Calculated properties

Within DFT (r2SCAN), Li6NBr3 in P21/c is found to have an energy above hull of 17 meV/atom, a cohesive energy of 3.05 eV/atom and a density of 2.77 g/cm³.
Within r²SCAN with HSE06 band edges, an Al dopant on a Si site in SrHfSi₃O₉ in P6̄c2, no. 188 (remark: further charges may be stable) is found to have a unpaired electrons (charge 0) of 1 and a unpaired electrons (charge -1) of 0.00.
Ga on the Se site in calcium selenogallate (CaGa₂Se₄) in Fddd, no. 70 (site multiplicity 32, Wyckoff letter h, frac. coords 0.0 0.09 0.25) was studied in DD-RSH-CAM (remark: further charges may be stable), where its transition level above valence band (-1/-2) equals 2.71 eV, its transition level below conduction band (-1/-2) equals 0.82 eV, its transition level above valence band (-2/-3) equals 3.50 eV and its transition level below conduction band (-2/-3) equals 0.03 eV.
C₂₆H₃₀Co₂N₁₆O₆ in P1̄, no. 2 was studied in r²SCAN+rVV10, where its formation energy equals -0.1 eV per atom.
Within hybrid DFT (HSE06), the (001) Gd₂WO₆ surface in P2₁2₁2₁, no. 19 (terminated by O over O, O and W, from the bulk band edges) is found to have a surface electron affinity of 3.8 eV.
Within DFT (r2SCAN), NaBa₂Fe₂N₃ in C2/c, no. 15 is found to have an energy above hull of 0.0 meV/atom, a cohesive energy of 4.15 eV/atom and a density of 5.17 g/cm³.
Within DFT (r2SCAN), a random alloy of MoWB (Mo content 50%) in Cmcm, no. 63 is found to have a mixing energy of -6.8 meV/atom, an interaction parameter of -0.054 eV per shared site, a density of 12.12 g/cm³ and a volume above Vegard's law of 0.0 %.
Cl on S's site in CsSCN in Pnma was studied in hybrid DFT (HSE06), where its transition level above valence band (+1/-1) equals 1.73 eV and its transition level below conduction band (+1/-1) equals 3.72 eV.